compound; symmetry; system; measured; theory; remark; formation enthalpy [eV atom⁻¹]
Ag7Sn; Fm-3m; -; -; r2SCAN+rVV10; -; 0.00
TiFe6Al6; Immm; -; -; r²SCAN; -; -0.29
RbPu2Cl7; Cmmm; -; -; r2SCAN+U; -; -2.40
Sr2Pd4CuGe3; P-4m2; -; -; r²SCAN; -; -0.64
Zr3TiSe; Pm-3m; -; -; r²SCAN; -; -0.04
FeIr9Cu2; P4/mmm; -; -; PBEsol; -; 0.14
Ca2Mg6Sn3; P-62m; -; -; r²SCAN; -; -0.32
TiGeO3; R-3; -; -; r2SCAN+U+rVV10; -; -2.45
MgNi4Au; F-43m; -; -; r²SCAN; -; -0.08
TiTaGe; P-62m; -; -; r²SCAN; -; -0.52
LaMg5Pd2; Immm; -; -; r²SCAN; -; -0.46
Sn2Cd3Se2Te3; R3m; -; -; PET-OMat-S (machine-learned potential); -; -0.35
Ag5Al3; P4/mmm; -; -; HSE06; doubtful: it includes the strain energy of another functional's geometry; -0.03
NbRuRhAu; Pmmm; -; -; r²SCAN; -; -0.25
La4Pd5In; P4/mmm; -; -; PBEsol; -; -0.65
Li4MgZn12Al12; I-43m; -; -; r²SCAN; -; -0.11
MgHfIrIn; F-43m; -; -; PBEsol+D3(BJ)-ATM; -; -0.49
Ag2ZnHfTe4; I-42m; -; -; PBEsol; -; -0.25
ZnSn0.125Si0.875P2; I-42d; disordered solid solution; -; r²SCAN; -; -0.38
Ga4P3Sb; I-42m; -; -; N12; -; -0.32
La2Ag3Ga5; Ibam; -; -; r²SCAN; -; -0.51
La2SnO5; Pbam; -; -; r²SCAN; -; -3.01
Cs2HgSiSe4; I-42m; -; -; r2SCAN+SOC; -; -0.92
shandite Ni3Pb2S2; -; -; -; r²SCAN; -; -0.38
YRhPtIn; F-43m; -; -; r²SCAN; -; -0.86
Na3TiF7; Cm; -; -; r²SCAN; -; -3.33
C15H11NO2; P-1; -; -; r2SCAN+rVV10; -; -0.13
orthorhombic Cs2SO4; -; -; formation enthalpy = -349.8 kcal/mol (298 K); r2SCAN+rVV10; -; -2.11
Fe3Rh4; I4/mmm; -; -; r²SCAN; -; -0.10
TlIn7P8; F-43m; -; -; r2SCAN+rVV10; -; -0.28
InBi; P-6m2; -; -; AM05; doubtful: it includes the strain energy of another functional's geometry; 0.05
NaScSn2F8; P-1; -; -; r2SCAN+rVV10; -; -3.12